DFT results

Calculations on Be on Si's site next to Sc on Si's site in 4H-SiC (P63mc) with DFT-r2SCAN (remark: Be_Si–Sc_Si can rearrange into a lower defect) yield a lowest obtained energy ΔE_min at 4.36 Å defect spacing and charge -3, measured from the closest-pair configuration of -0.25 eV.

With DFT-r2SCAN, we obtain for the niobium-antimony pair (Nb_Sn–Sb_Sn) in cassiterite (SnO2) a lowest obtained energy ΔE_min at 4.76 Å defect spacing and charge +2, measured from the closest-pair configuration of -0.06 eV.

Calculations on the antimony-vacancy pair (Sb_Ge–Vac_O) in rutile GeO2 (P42/mnm) with DFT-r2SCAN yield a lowest obtained energy ΔE_min at 3.35 Å defect spacing and charge +3, measured from the closest-pair configuration of -0.91 eV, a lowest obtained energy ΔE_min at 3.45 Å defect spacing and charge +3, measured from the closest-pair configuration of -0.97 eV, a lowest obtained energy ΔE_min at 3.93 Å defect spacing and charge +3, measured from the closest-pair configuration of -0.99 eV, a lowest obtained energy ΔE_min at 4.33 Å defect spacing and charge +3, measured from the closest-pair configuration of -0.80 eV and a lowest obtained energy ΔE_min at 4.41 Å defect spacing and charge +3, measured from the closest-pair configuration of -1.03 eV.

With DFT-r2SCAN, we obtain for the cadmium-silicon pair (Cd_In–Si_In) in cubic InP (F-43m) a lowest obtained energy ΔE_min at 5.91 Å defect spacing and charge 0, measured from the closest-pair configuration of 0.13 eV.

With DFT-r2SCAN, we obtain for the oxygen-phosphorus pair (O_N–P_N) in hexagonal GaN a lowest obtained energy ΔE_min at 4.5 Å defect spacing and charge +1, measured from the closest-pair configuration of 0.07 eV.

Calculations on the phosphorus-tin pair (P_Ge–Sn_Ge) in zinc blende Si0.5Ge0.5 (F-43m) (ordered mixed crystal) with DFT-r2SCAN (remark: P_Ge–Sn_Ge(+1) can rearrange into a lower defect) yield a lowest obtained energy ΔE_min at 5.55 Å defect spacing and charge +1, measured from the closest-pair configuration of 0.03 eV.